Task: estimate the r2SCAN result for Ta4Cr5B8 (I4/m).
Answer: volume of the conventional unit cell (Z = 2) 339.3 Å³

Q: What does PET-OMat-S (machine-learned potential) give for RbZnAs (P-6m2)?
A: The volume of the conventional unit cell is 88.75 Å³ and the number of atoms in the cell is 3.